C8H4N2 [P2_1/c] by HSE06+BSE → binding energy of the lowest zero-momentum exciton 1.460 eV, first bright exciton energy EX 2.888 eV, BSE refractive index at 589 nm 1.935
HfS2 [R-3m], sheet, 1 layer by HSE06+BSE → binding energy of the lowest zero-momentum exciton 0.673 eV, first bright exciton energy EX 2.201 eV
zircon-type LuVO4 [I41/amd], +3% biaxial strain in the (001) plane by HSE06+BSE (remark: doubtful) → binding energy of the lowest zero-momentum exciton 1.248 eV, first bright exciton energy EX 4.052 eV, BSE refractive index at 589 nm 2.139
C4H5IN2O [P-1], under an applied pressure of 4 GPa by HSE06+BSE → binding energy of the lowest zero-momentum exciton 1.147 eV, BSE refractive index at 589 nm 2.055
KScO2 [P6_3/mmc] by HSE06+BSE → binding energy of the lowest zero-momentum exciton 0.850 eV, first bright exciton energy EX 5.126 eV, BSE refractive index at 589 nm 2.038
Sr2Hf3O8 [C2/m], at 1.5 GPa by G0W0+BSE → binding energy of the lowest zero-momentum exciton 0.937 eV, first bright exciton energy EX 5.994 eV, BSE refractive index at 589 nm 1.935
ScSCl [R3m] by HSE06+BSE → binding energy of the lowest zero-momentum exciton 1.134 eV, first bright exciton energy EX 2.732 eV, BSE refractive index at 589 nm 2.187
TiSi2O6 [P-31m] by HSE06+BSE → binding energy of the lowest zero-momentum exciton 0.943 eV, first bright exciton energy EX 3.301 eV, BSE refractive index at 589 nm 2.259
C4H6 [C2/m], biaxial ε∥ = -0.75%, (001) plane by HSE06+BSE → binding energy of the lowest zero-momentum exciton 2.178 eV, first bright exciton energy EX 4.310 eV, BSE refractive index at 589 nm 1.749
tetragonal KN3 [I4/mcm], under uniaxial strain of -1% in the [100] direction by G0W0+BSE → binding energy of the lowest zero-momentum exciton 3.001 eV, first bright exciton energy EX 6.946 eV, BSE refractive index at 589 nm 1.604
RbCN [Pmmn] by HSE06+BSE → binding energy of the lowest zero-momentum exciton 3.380 eV, first bright exciton energy EX 3.772 eV, BSE refractive index at 589 nm 1.559
ZrGa2F8 [C2/m], in the TiGa2F8 lattice by G0W0+BSE → binding energy of the lowest zero-momentum exciton 1.611 eV, first bright exciton energy EX 5.664 eV, BSE refractive index at 589 nm 1.571
Mg4TiSnO8 [P-1], biaxial ε∥ = -1.5%, (001) plane by HSE06+BSE → binding energy of the lowest zero-momentum exciton 1.302 eV, first bright exciton energy EX 3.511 eV, BSE refractive index at 589 nm 1.994
orthorhombic HgO, biaxial ε∥ = -1%, (001) plane by G0W0+BSE → binding energy of the lowest zero-momentum exciton 0.537 eV
CuBiS2 [Fdd2], (100) surface plane, d_slab = 3.8 Å by HSE06+BSE → binding energy of the lowest zero-momentum exciton 0.775 eV, first bright exciton energy EX 1.518 eV
Ruddlesden-Popper K3Zn2F7, biaxial ε∥ = +1.6%, (100) plane by HSE06+BSE → binding energy of the lowest zero-momentum exciton 1.452 eV, first bright exciton energy EX 6.530 eV, BSE refractive index at 589 nm 1.508
Na3LiH4S4 [P1] by HSE06+BSE → binding energy of the lowest zero-momentum exciton 1.099 eV, first bright exciton energy EX 3.345 eV, BSE refractive index at 589 nm 1.907
Ti2Hf2O7 [C2/m] by HSE06+BSE → binding energy of the lowest zero-momentum exciton 2.315 eV, first bright exciton energy EX 2.047 eV
AgInC4N4 [P-43m], at 1.5 GPa by HSE06+BSE → binding energy of the lowest zero-momentum exciton 1.973 eV, first bright exciton energy EX 3.911 eV, BSE refractive index at 589 nm 1.674
K3ScNb2O8 [P-3m1], on the lattice of K3LuNb2O8 by HSE06+BSE → binding energy of the lowest zero-momentum exciton 1.413 eV, first bright exciton energy EX 4.409 eV, BSE refractive index at 589 nm 1.917